First-principles data

## triclinic LiH5TeO6 (P1)
r2SCAN+rVV10 results
unit cell volume: 117.4 Å³
number of atoms in the cell: 13

## monoclinic Si10GeC (Cm)
PET-OMat-S (machine-learned potential) results
unit cell volume: 449.1 Å³
number of atoms in the cell: 24

## orthorhombic Al4PAs3 (Amm2)
GFN1-xTB (tight binding) results
unit cell volume: 344.7 Å³
number of formula units Z: 2
volume per atom: 21.55 Å³

## monoclinic V8WGe (C2/m)
r²SCAN results
unit cell volume: 272.2 Å³
number of atoms in the cell: 20

## CsCu5Se3 (Pmma)
r²SCAN results
unit cell volume: 370.8 Å³
number of formula units Z: 2

## trigonal BaTa3Zn5 (P-3m1)
r²SCAN results
unit cell volume (72 atoms): 1579 Å³

## orthorhombic CaLaGaGe (Amm2)
PBEsol results
unit cell volume: 204.6 Å³
number of formula units Z: 2

## orthorhombic Au2AgGa (Pmc2_1)
r²SCAN results
unit cell volume (8 atoms): 142.2 Å³

## monoclinic InGaAsP (Cm)
PET-OMat-S (machine-learned potential) results
unit cell volume: 402.2 Å³
number of formula units Z: 4

## CrMoPd8 (P4/m)
PET-OMat-S (machine-learned potential) results
remark: not the ground state
unit cell volume (Z = 1): 150.7 Å³

## Fe3P (I-4)
PBE results
unit cell volume (Z = 8): 357.4 Å³
volume per atom: 11.17 Å³

## rhombohedral HgZnTeSe (R3m)
r2SCAN+rVV10 results
unit cell volume (hexagonal axes): 340.9 Å³
number of atoms in the cell: 12